Simulation summary

r2SCANh gives intermetallic Y<sub>5</sub>Sn<sub>3</sub> in No. 193 a net moment of 0.00 μB/atom.
r2SCAN + spin-orbit coupling predicts that p-type transport in Ag<sub>2</sub>CuPO<sub>4</sub> in No. 1 (remark: The undoped crystal's own electrons and holes change the coefficient by 10 μV/K or more up to 10¹⁹ per cm³ at 600 K and up to 10²⁰ at 900 K, and the second set's often at heavier doping and lower temperature too. Those values, of which some even have their sign reversed, hang on the gap, and on giving electrons and holes the same relaxation time. r2SCAN usually makes a gap too narrow. HSE06 gives these bands a gap of 1.60 eV) has a highest power factor over relaxation time (300 K) of 11 ×10¹⁰ W/(m K² s), a highest power factor over relaxation time (600 K) of 23 ×10¹⁰ W/(m K² s) and a highest power factor over relaxation time (900 K) of 27 ×10¹⁰ W/(m K² s).
MS-B86bl predicts that LaAgSbF in No. 129 (-2% uniaxial strain along [001]) has a density of states within about 0.2 eV of the Fermi level of 0.032 states/eV per atom.
r2SCAN predicts that the iridium silicide Ir<sub>2</sub>Si<sub>3</sub> in No. 194 has a states at the Fermi level of 0.29 per eV per atom.
r2SCAN+rVV10 gives the magnesium mercury selenide MgHgSe<sub>2</sub> in No. 1 (at 300 K) a frequency below which heat is carried in 100 nm grains (50%) of 44 cm-1 and a frequency below which heat is carried in 100 nm grains (90%) of 111 cm-1.
r2SCAN gives intermetallic Sc<sub>2</sub>CuAu<sub>3</sub> in No. 99 a mean Bader basin volume (Sc) of 10.3 Å³, a mean Bader basin volume (Cu) of 15.7 Å³ and a mean Bader basin volume (Au) of 22.9 Å³.
r2SCAN predicts that intermetallic Ag<sub>2</sub>InSn in No. 38 has a shear modulus of 15.3 GPa, a Young's modulus of 42.5 GPa, a Poisson ratio of 0.39, a density of 8.64 g/cm³, a hydrostatic bulk modulus of 63.3 GPa and a universal anisotropy index of 1.2.
DD-RSH-CAM predicts that P<sub>Si</sub> in gamma-Ca<sub>2</sub>SiO<sub>4</sub> in No. 62 has a transition level above valence band (+1/-1) of 6.96 eV and a transition level below conduction band (+1/-1) of 1.22 eV.